First-principles data

With DD-RSH-CAM, we obtain for F on Se's site in Bi4Se3S3 [Pmc21] (site 2a at 0 0.05 0.71) a (0/+) donor level above the valence band of 1.61 eV and a (0/+) donor level below the conduction band of 0.00 eV. Calculations on substitutional Co on the Cu site (Co_Cu) in LaCuS2 (lanthanum copper sulfide) [P21/c] with r2SCAN with HSE06 band edges yield a (0/+) donor level above the valence band of 0.80 eV, a (0/+) donor level below the conduction band of 1.40 eV, a (-/0) acceptor level above the valence band of 2.04 eV and a (-/0) acceptor level below the conduction band of 0.15 eV. With hybrid DFT (HSE06), we obtain for Te on Mo's site in Zn2MoO4(TeO3) [P21] a (2-/0) transition level above the valence band of 3.16 eV and a (2-/0) transition level below the conduction band of 1.64 eV. With r2SCAN with HSE06 band edges, we obtain for an In antisite on the S site (In_S) in ScInS2 (scandium indium sulfide) [R-3m] (remark: further charges may be stable) a (-/3+) transition level above the valence band of 0.41 eV, a (-/3+) transition level below the conduction band of 0.42 eV, a (3-/-) transition level above the valence band of 0.71 eV and a (3-/-) transition level below the conduction band of 0.12 eV.